{"formula": "rhombohedral GeBiSe3", "sg": "R-3, rhombohedral", "xc": "optPBE-vdW", "unit-cell volume (hexagonal axes, 30 atoms) [Å³]": 882.4, "volume per atom [Å³]": 29.41}
{"formula": "tetragonal Sr4InO5", "sg": "I4, tetragonal", "xc": "r2SCAN+rVV10", "unit-cell volume (Z = 2) [Å³]": 332.0}
{"formula": "rhombohedral AlCdInO4", "sg": "R3m, rhombohedral", "xc": "SevenNet-0 (machine-learned potential)", "unit-cell volume (hexagonal axes) [Å³]": 267.4, "number of formula units Z": 3, "volume per atom [Å³]": 12.74}
{"formula": "monoclinic Ag2(HF)2(HF2)F2", "sg": "C2/c, monoclinic", "xc": "r2SCAN", "unit-cell volume [Å³]": 644.6, "number of atoms in the cell": 44}
{"formula": "tetragonal PbLaBiO4", "sg": "I4mm, tetragonal", "xc": "r2SCAN", "unit-cell volume [Å³]": 256.3, "number of formula units Z": 2, "volume per atom [Å³]": 18.31}
{"formula": "tetragonal Ba2ZrTiO6", "sg": "I4/mmm, tetragonal", "xc": "r2SCAN", "unit-cell volume [Å³]": 275.2, "number of formula units Z": 2}
{"formula": "trigonal In2Ga2As3Sb", "sg": "P3m1, trigonal", "xc": "PET-OMAD-S (machine-learned potential)", "unit-cell volume [Å³]": 215.3, "number of formula units Z": 1}
{"formula": "inverse spinel magnesium gallate", "sg": "Imma, orthorhombic", "xc": "GFN1-xTB (tight binding)", "unit-cell volume (Z = 4) [Å³]": 297.2}